DFT results

Task: estimate the r²SCAN result for Ni5CuSi3 [P63/mcm].
Answer: ε2^inter(0.5 eV) 56, ε2^inter(0.75 eV) 22, ε2^inter(1 eV) 16, ε2^inter(1.25 eV) 12, ε2^inter(1.5 eV) 14 and ε2^inter(2 eV) 12

Task: estimate the r²SCAN+U result for CuIr2O6 [P42/mnm].
Answer: Vzz(Cu) 15.4 ×10²¹ V/m², electric field gradient asymmetry η at the copper nucleus 0.08, Cu quadrupolar coupling constant CQ (absolute value) 82.1 MHz and highest Cu NQR frequency 41.1 MHz

Task: estimate the r²SCAN result for Nb2MoAl [P4/mmm].
Answer: minimum niobium–molybdenum bond distance d_min 2.78 Å and minimum niobium–aluminum bond distance d_min 2.82 Å

Task: estimate the r²SCAN+rVV10 shifted to the HSE06 gap result for Sr2CaIn2As4 [C2/m].
Answer: calculated blueshift of the absorption onset from the bandgap 0.28 eV, direct absorption edge (α = 10 μm⁻¹) 1.88 eV, direct absorption coefficient at 589 nm 19 per μm and ideal solar conversion efficiency of a 0.5 micron thick PV cell without phonon-assisted absorption 18.9 %